In7Pb2 in P-31m | OFR2 | unit cell volume: 240.1 Å³ | number of atoms in the cell: 9
Cu4URuV6O24 in P21/c | r2SCAN+U+rVV10 | unit cell volume: 772.6 Å³ | number of atoms in the cell: 72
Rb2CaMgF6 in Fm-3m, #225 | HSE06 hybrid DFT | unit cell volume: 621.6 Å³ | number of formula units Z: 4
Heusler MoCo2Ge | DFT (PBEsol) (remark: doubtful) | unit cell volume (16 atoms): 196.4 Å³
BaAu3In in I4mm, #107 | HSE06 hybrid DFT | unit cell volume (Z = 2): 259.4 Å³
Heusler Ru2TaGa | r2SCAN+rVV10 | unit cell volume: 230.9 Å³ | number of formula units Z: 4 | volume per atom: 14.43 Å³
Pb2HfZrO6 in Imm2, #44 | MACE-MPA-0 (machine-learned potential) | unit cell volume (20 atoms): 298.7 Å³ | volume per atom: 14.93 Å³
CoNiSi2 in Pmn21 | DFT (PBEsol) | unit cell volume (Z = 2): 92.71 Å³
Rb3UTaO7 in Cmcm, #63 | r2SCAN meta-GGA | unit cell volume: 795.8 Å³ | number of formula units Z: 4
NaCl-type InAs | r2SCAN meta-GGA | unit cell volume (8 atoms): 183.4 Å³
B20 CoSi | r2SCAN meta-GGA | unit cell volume (Z = 4): 84.21 Å³
TaNb2Si3C6 in P3m1, #156 | MS2 | unit cell volume (Z = 1): 146.3 Å³ | volume per atom: 12.19 Å³
Ga5C3N in P6_3mc, #186 | PET-MAD-S 1.6 (machine-learned potential) | unit cell volume (Z = 2): 219.6 Å³
YInAlN3 in C2/m, #12 | MS2 | unit cell volume: 289.7 Å³ | number of formula units Z: 4
MoWS6 in C2/m | HISS | unit cell volume (16 atoms): 301.0 Å³ | volume per atom: 18.81 Å³
Ba2Au in I4/mmm, #139 | MACE-MPA-0 (machine-learned potential) | unit cell volume: 256.1 Å³ | number of formula units Z: 2
In3Ga2P2As3 in R3m, #160 | DFT (PBEsol) | unit cell volume (hexagonal axes): 746.0 Å³ | number of formula units Z: 3 | volume per atom: 24.87 Å³
Ti5MoC6 in C2/m, #12 | PET-OMat-S (machine-learned potential) | unit cell volume: 244.1 Å³ | number of formula units Z: 2
MgIn2Ga in P4/mmm, #123 | r2SCAN meta-GGA | unit cell volume (Z = 1): 88.96 Å³ | volume per atom: 22.24 Å³
Ba2TiSnO6 in P4/mmm | DFT (PBE) | unit cell volume (10 atoms): 138.0 Å³
VWRuC in P-6m2 | HSE06 hybrid DFT | unit cell volume (8 atoms): 95.16 Å³
PtAu in P4/mmm | DFT (PBEsol) | unit cell volume: 32.23 Å³ | number of formula units Z: 1
In5GaN6 in P-4m2, #115 | DFT (PBEsol) | unit cell volume (12 atoms): 177.2 Å³ | volume per atom: 14.76 Å³
ReB2-type RuB2 | DFT (PBEsol) | unit cell volume: 52.55 Å³ | number of atoms in the cell: 6
zinc-blende ZnSe | DFT (PBE) | unit cell volume: 188.8 Å³ | number of atoms in the cell: 8
MgZn2Se3 in P31m, #157 | DFT (PBEsol) | unit cell volume (Z = 2): 283.2 Å³ | volume per atom: 23.60 Å³
PrFe2GaBi in I4mm, #107 | DFT-LDA | unit cell volume (Z = 2): 185.0 Å³
PtSbAs in P2_13, #198 | HSE06+D3 | unit cell volume: 231.7 Å³ | number of atoms in the cell: 12
Ti2NbC3 in P6_3/mmc, #194 | r2SCAN meta-GGA | unit cell volume: 126.0 Å³ | number of atoms in the cell: 12
S in P3_221, #154 | r2SCAN meta-GGA (remark: doubtful: it relaxed to a cell whose proportions differ from the given one's by over 8%) | unit cell volume (3 atoms): 82.20 Å³
LiMoSb2O8 in Cmmm | r2SCAN+U | unit cell volume: 270.7 Å³ | number of atoms in the cell: 24
NiAs-type MgS | MS1 | unit cell volume: 70.84 Å³ | number of atoms in the cell: 4